First-principles data

## K2Na2H4SeS3 in Cm
r²SCAN results
unit cell volume (Z = 2): 505.5 Å³

## Sc4CoPd2Zn in R-3m
mBEEF results
unit cell volume (hexagonal axes): 420.2 Å³
number of formula units Z: 3

## Cu2InAlO4 in P-3m1
PBE results
unit cell volume: 97.77 Å³
number of formula units Z: 1

## TiCuAl in P-62m
r²SCAN results
cell volume: 130.0 Å³
number of formula units Z: 3

## Au3Sn2Sb in C2/c
PBEsol results
cell volume V (24 atoms): 593.7 Å³
volume per atom: 24.74 Å³

## NaBeSb in P63/mmc
r²SCAN+rVV10 results
unit cell volume (Z = 2): 136.4 Å³

## CoPd5Te4 in C2
r²SCAN results
volume of the unit cell: 420.6 Å³
number of formula units Z: 2

## Li4MgZr3N6 in P3m1
r²SCAN results
unit cell volume (14 atoms): 152.7 Å³

## Ca3ZnN2O in P4/mmm
r²SCAN results
volume of the unit cell: 107.8 Å³
number of atoms in the cell: 7

## GdV2O4 in Pnma
HSE06 results
unit cell volume (Z = 4): 308.3 Å³

## COS (carbonyl sulfide) in R3m
HSE06+D3 results
volume of the unit cell (hexagonal axes): 194.3 Å³
number of formula units Z: 3

## Pd2GeAl in C222
PBEsol results
volume of the conventional unit cell (Z = 2): 120.9 Å³